Simulation summary

Within DFT-r2SCAN, Y10RuIn3 (space group P63/mmc) is found to have a plasma frequency of 1.37 eV, an rms Fermi velocity ⟨v_F²⟩^(1/2) of 1.59 ×10⁵ m/s, a ρλ of 46.8 ×10⁻¹⁶ Ω m², a ħω_p,min of 1.06 eV, an ω_p,max of 1.50 eV and a resistivity × MFP along the best axis of 39.1 ×10⁻¹⁶ Ω m². BaZnGa2Ge (space group I-4m2) was studied in DFT-PBEsol (remark: without LO-TO splitting), where its top zone-centre optical mode equals 196 cm⁻¹. Within DFT-r2SCAN, YCu2Ga5 (space group Immm) is found to have a first-neighbor distance r(Cu–Ga) of 2.38 Å and a first-neighbor distance r(Y–Cu) of 3.10 Å. ScInSe2 (space group R-3m) was studied in HSE06 + spin-orbit coupling, where its intrinsic carrier density at 600 K equals 4.9e+17 cm⁻³ and its intrinsic carrier density at 900 K equals 4.1e+18 cm⁻³. FeCoMnNi (space group P2/m) was studied in SevenNet-l3i5 (machine-learned potential) (remark: not the ground state), where its lowest optical phonon frequency at Γ (imaginary shown as negative) equals 92.94 cm⁻¹. stannite CuZn2InS4 (space group I-42m) was studied in DFT-PBEsol, where its density ρ equals 4.539 g/cc, its average nearest-neighbor distance ⟨d_NN⟩ equals 2.317 Å, its a equals 5.422 Å, its length of lattice vector c equals 10.88 Å and its average nearest-neighbor distance around Zn (CN = 4) equals 2.331 Å. W2MoTe2Se4 (space group P3m1) was studied in r2SCAN + spin-orbit coupling, where its energy separation of the spin-split valence bands equals 430 meV and its energy separation of the spin-split conduction bands equals 19 meV. Na5LuW4O16 (space group I41/a) was studied in DFT-r2SCAN, where its distance to the convex hull equals 0.0 meV per atom, its energy of cohesion equals 5.86 eV per atom, its density ρ equals 5.87 g/cc and its heat of formation with spin-orbit effects included equals -2.507 eV per atom. Within DFT-HSE06, a pair made of an As vacancy defect and a Si dopant on an As site in zinc-blende gallium arsenide (remark: shallow levels aren't counted) is found to have a highest stable q of 2 e and a min. stable charge state of -2 e. Y6Mg5Ga (space group Cmmm) was studied in DFT-r2SCAN, where its principal EFG component V_zz at the Ga site equals 0.70 ×10²¹ V/m², its EFG asymmetry parameter η at the Ga site equals 0.13, its absolute value of the nuclear quadrupole coupling constant of gallium equals 2.89 MHz and its highest zero-field quadrupole resonance frequency of the Ga nuclei equals 1.45 MHz. Within DFT-r2SCAN, Nb2Rh2InSb (space group I-42d) is found to have an energy separation between the two highest valence bands of 0.00 eV. Co4CuSe8 (space group F-43m) was studied in PET-OMat-S (machine-learned potential), where its polycrystalline longitudinal sound velocity equals 3.540 km/s, its S-wave velocity of the polycrystalline material equals 1.643 km/s and its Debye temperature from elastic constants equals 206.6 K. La4NiRh2 (space group Fdd2) was studied in DFT-r2SCAN, where its partial DOS of La 5d states at E_F per eV and La atom equals 0.65, its partial DOS of La 4f states at E_F per eV and La atom equals 0.073, its partial DOS of Ni 3d states at E_F per eV and Ni atom equals 0.18 and its partial DOS of Rh 4d states at E_F per eV and Rh atom equals 0.17. Ti6Ni16Ge7(100) surface (space group Fm-3m) (NM calculation) was studied in DFT-r2SCAN, where its γ_surf equals 2.17 J m-2. Within r2SCAN with HSE06 band edges, the CrTi/amorphous SiO2 interface (remark: a learned potential made the glass; doubtful) is found to have a hole Schottky barrier of 5.53 eV. Within r2SCAN+rVV10, SrPbSn2Se4 (space group P2/m) is found to have a distance to the convex hull of 53 meV per atom, an energy of cohesion of 3.80 eV per atom, a density ρ of 6.18 g/cc and a heat of formation with spin-orbit effects included of -0.922 eV per atom. Gd2ZnTiO6 (space group P21/c) (at a temperature of 300 K) was studied in DFT-r2SCAN, where its median mean free path of heat-carrying phonons equals 41 nm, its median group velocity of heat-carrying phonons equals 2.8 km/s and its median τ_ph (heat carriers) equals 11 ps. CaY2Po4 (space group Cmcm) was studied in DFT-HSE06, where its calculated bandgap energy equals 0.76 eV. Within r2SCAN+DMFT at 600 K with a fixed double counting, MnPo2 (space group P-3m1) (double counting: fixed, kelvin: 600) is found to have a proportion of states on the magnetic ions at the poorer edge of the DMFT band gap, defined as 0 if the gap is absent or set by a broad band of 0.00 %. La3BO3N2 (space group Pnma) (at 300 K) was studied in DFT-r2SCAN, where its median mean free path of heat-carrying phonons equals 15 nm, its median group velocity of heat-carrying phonons equals 2.5 km/s and its median τ_ph (heat carriers) equals 5.5 ps. Within r2SCAN+rVV10, ordered AgSn0.5Si0.5Te2 (space group Fmm2) is found to have an electron effective mass m_n* (density of states) of 0.22 m_e, a N_c at room temperature of 2.7e+18 cm⁻³, an energy separation between the two lowest conduction bands of 1.58 eV, an effective mass (holes) of 0.33 m_e, a hole DOS effective mass of 1.1 m_e and a VB effective density of states at room temperature of 2.9e+19 cm⁻³. BaPd2As2 (space group P4/mmm) was studied in DFT-r2SCAN, where its stiffness matrix element C11 equals 137 GPa, its stiffness matrix element C12 equals 33.6 GPa, its stiffness matrix element C13 equals 38.6 GPa, its stiffness matrix element C33 equals 82.7 GPa, its stiffness matrix element C44 equals 23.8 GPa and its stiffness matrix element C66 equals 23.8 GPa. α-titanium(10-11) surface (6.6 Å thin film) was studied in DFT-HSE06, where its WF equals 3.64 eV. Experimentally, Ti (hcp, P63/mmc) has a work function of 4.33 eV. Within DFT-r2SCAN, ordered Hf0.5Ti1.5Sn (space group P-3m1) (P-3m1 ordered phase, 43% dissimilar pairs) is found to have an atomic volume of 19.1 Å³/atom. Ta2NbRu (space group Fm-3m) was studied in DFT-r2SCAN, where its E_f equals -0.29 eV per atom. LuWO4Cl (space group P-1) was studied in DFT-r2SCAN, where its modulus of rigidity (G) equals 28.2 GPa, its elastic modulus equals 74.9 GPa, its ν equals 0.33, its density ρ equals 6.46 g/cc, its K equals 68.7 GPa and its universal elastic anisotropy (A_U) equals 1.9. Within DFT-r2SCAN, LiTaO2 (space group P63/mmc) is found to have a calculated bandgap energy of 2.13 eV. LiSrVF6 (space group P-31c) was studied in DFT-HSE06, where its calculated bandgap energy equals 3.72 eV. Within r2SCAN+rVV10 and r2SCAN, Ag2WSe4 (space group I-42m) (remark: signs depend on the cell's orientation) is found to have an e14 component of the piezoelectric stress tensor of -0.06 C/m2 and an e36 component of the piezoelectric stress tensor of 0.00 C/m2. CdPtH6 (space group R-3) was studied in WC, where its lowest optical phonon frequency at Γ (imaginary shown as negative) equals 19.30 cm⁻¹. Within r2SCAN+rVV10 with HSE06 band edges, MnS (100) on top of Sr3GeO (010) is found to have a valence-band offset (MnS minus Sr3GeO) of -1.89 eV and a conduction-band offset (MnS minus Sr3GeO) of 0.28 eV. CoPd3Se6 (space group R-3) was studied in OFR2, where its atomic volume equals 19.1 Å³/atom.